Ru2NbTb (Fm-3m), temperature: 300 | r²SCAN | Seebeck coefficient without doping at 300 K on which both models of scattering agree: 0 μV/K
CaBaGe (P4/nmm), temperature: 300 | r²SCAN | Seebeck coefficient without doping at 300 K on which both models of scattering agree: -211 μV/K